DFT results

crystal & symmetry & case & method & remark & magnetic moment [μB per atom] \\
\hline
zinc oxysulphate & P2_1/m & - & r²SCAN+rVV10 & - & 0.0 \\
Ba3Ti2S6 & I4/mmm & -0.5% biaxial strain in the (001) plane & rev-vdW-DF2 & - & 0.0 \\
C8H10CoN4O6S2 & P-1 & - & r²SCAN+rVV10 & - & 0.1 \\
MoNi4P & Pnma & - & r2SCAN & - & 0.0 \\
pyrite-type nickel diselenide & Pa-3 & - & HSE06+D3 & D3 may have made this false; in its own antiferromagnetic order & 0.0 \\
NiPSe4 & C2/m & - & r²SCAN+rVV10 & - & 0.0 \\
PrCuAl3 & I4mm & - & r2SCAN & 4f moments left out & 0.0 \\
CeScS3 & Pnma & - & r2SCAN & - & 0.0 \\
HfW24O50 & P3 & - & r2SCAN & - & 0.0 \\
hexagonal vanadium diboride & - & - & optB86b-vdW & - & 0.0 \\
vanadium(II) phosphate & P-1 & - & r²SCAN+U & - & 0.0 \\
CeCuOS & P4/nmm & (100) surface, 3.8 Å thick layer & vdW-DF2 & - & 0.2 \\